Computed values

Q: What does r²SCAN+rVV10 give for Fm-3m RbH(100) on Fm-3m GeTe(100)?
A: The ideal work of separation is 0.30 J/m^2, the shortest film–substrate distance is 3.70 Å and the interfacial dipole is -0.93 eV.

Task: estimate the r²SCAN+rVV10 result for the P63/mmc Pr(0001)/P63/mmc Mo2GaC(0001) interface.
Answer: ideal work of separation 3.42 J/m^2, shortest film–substrate distance 2.91 Å and contact potential difference (CPD) -1.25 eV

Q: What does r²SCAN+rVV10 give for the I-43d Cu15Si4(110)/P63/mcm Zr5Ge3(10-10) interface?
A: The ideal work of separation is 3.52 J/m^2, the shortest film–substrate distance is 2.32 Å and the contact potential difference (CPD) is 0.913 eV.

Q: What does r²SCAN+rVV10 give for the P42/mnm TaO2(101)/Fd-3m MgAl2O4(111) interface, fit 2 (remark: this method failed a lab check: work of separation)?
A: The ideal work of separation is 2.70 J/m^2.

Task: estimate the r²SCAN+rVV10 result for R-3c Fe2O3(10-11) on Pca21 HfO2(100).
Answer: ideal work of separation 1.98 J/m^2, shortest film–substrate distance 1.92 Å and interfacial dipole -0.427 eV

Task: estimate the r²SCAN+rVV10 result for R-3m RbErS2(10-14) on P4mm BaTiO3(210).
Answer: ideal work of separation 1.47 J/m^2, shortest film–substrate distance 2.23 Å and interfacial dipole -0.243 eV

Task: estimate the r²SCAN+rVV10 result for the F-43m GaP(110)/Cmc21 Si2N2O(110) interface.
Answer: ideal work of separation 0.937 J/m^2, shortest film–substrate distance 1.76 Å and interfacial dipole -0.184 eV

Task: estimate the r²SCAN+rVV10 result for I41/a ZrGeO4(001) on Pbam Pb3O4(100).
Answer: ideal work of separation 0.79 J/m^2, shortest film–substrate distance 2.09 Å and interfacial dipole 0.96 eV

Q: What does r²SCAN+rVV10 give for P21/m ZrS3(001) on P-3m1 CaMg2As2(0001)?
A: The ideal work of separation is 0.65 J/m^2, the shortest film–substrate distance is 2.60 Å and the interfacial dipole is 1.09 eV.

Task: estimate the r²SCAN+rVV10 result for the I4/mmm Y2BiO2(001)/P63/mmc CuS(0001) interface.
Answer: ideal work of separation 3.69 J/m^2, shortest film–substrate distance 2.61 Å and contact potential difference (CPD) 0.28 eV

Q: What does r²SCAN+rVV10 give for the F-43m InP(100)/R3m GeTe(11-20) interface?
A: The ideal work of separation is 0.950 J/m^2, the shortest film–substrate distance is 2.35 Å and the interfacial dipole is -0.431 eV.

Task: estimate the r²SCAN+rVV10 result for the P-3m1 Ta2C(0001)/P6/mmm CoSn(0001) interface.
Answer: ideal work of separation 5.31 J/m^2, shortest film–substrate distance 2.55 Å and contact potential difference (CPD) 0.34 eV

Q: What does r²SCAN+rVV10 give for the Fm-3m RbF(100)/I-42d AgGaS2(110) interface?
A: The ideal work of separation is 0.191 J/m^2, the shortest film–substrate distance is 2.30 Å and the interfacial dipole is -1.15 eV.

Q: What does r²SCAN+rVV10 give for the P63/mmc Cr2AlC(0001)/Im-3m W(111) interface?
A: The ideal work of separation is 4.94 J/m^2, the shortest film–substrate distance is 2.22 Å and the contact potential difference (CPD) is 0.37 eV.

Q: What does r²SCAN+rVV10 give for the NiAl(110)/HfO2(−111) (baddeleyite structure) interface (remark: this method failed a lab check: a work of adhesion's change between two substrates)?
A: The ideal work of separation is 1.02 J/m^2, the W_adh (upper limit 2 × metal surface energy) is 1.02 J/m^2 and the equilibrium contact angle is 119 deg.

Q: What does r²SCAN+rVV10 give for the Pmc21 ScAlN2(110) [wurtzite (10-10)]/P3221 SiO2(01-11) interface?
A: The ideal work of separation is 2.01 J/m^2, the shortest film–substrate distance is 1.70 Å and the interfacial dipole is -0.82 eV.